1. scandium bismuth iron oxide (ScBi2FeO6) [R3, rhombohedral], +6.75% shear strain between [11-20] and [0001]: revPBE (remark: not the ground state) largest spin moment on one atom 3.953 μB